r²SCAN predicts that the barium magnesium zinc oxide BaMgZnO3 (No. 63) has a convex hull distance ΔE_hull of 80 meV/atom, a cohesive energy (E_coh) of 4.71 eV/atom and a density of 5.70 g/cm³.
r²SCAN gives the magnesium indium fluoride MgIn2F8 (No. 12) a convex hull distance ΔE_hull of 22 meV/atom, a cohesive energy (E_coh) of 4.29 eV/atom and a density of 4.96 g/cm³.
r2SCAN+U gives the rubidium cerium indium bromide RbCeIn2Br6 (No. 146) a convex hull distance ΔE_hull of 48 meV/atom and a density of 3.77 g/cm³.
r2SCAN+rVV10 predicts that KHgScBr6 (P-31c) has a convex hull distance ΔE_hull of 37 meV/atom, a cohesive energy (E_coh) of 3.10 eV/atom, a density of 4.26 g/cm³ and a spin-orbit-corrected formation energy per atom of -1.458 eV/atom.
r²SCAN predicts that LiVTe3O12 (No. 3) has a convex hull distance ΔE_hull of 51 meV/atom, a cohesive energy (E_coh) of 4.13 eV/atom, a density of 5.14 g/cm³ and a spin-orbit-corrected formation energy per atom of -1.341 eV/atom.
r²SCAN predicts that LiAg2PbF8 (P1) has a convex hull distance ΔE_hull of 40 meV/atom, a cohesive energy (E_coh) of 3.37 eV/atom, a density of 6.01 g/cm³ and a spin-orbit-corrected formation energy per atom of -1.912 eV/atom.
r²SCAN gives KHCO2 (No. 63) a convex hull distance ΔE_hull of 96 meV/atom, a cohesive energy (E_coh) of 4.67 eV/atom and a density of 2.04 g/cm³.
r2SCAN+rVV10 predicts that the rubidium calcium mercury selenide Rb2CaHg2Se4 (No. 12) has a convex hull distance ΔE_hull of 16 meV/atom, a cohesive energy (E_coh) of 2.94 eV/atom, a density of 5.76 g/cm³ and a spin-orbit-corrected formation energy per atom of -1.146 eV/atom.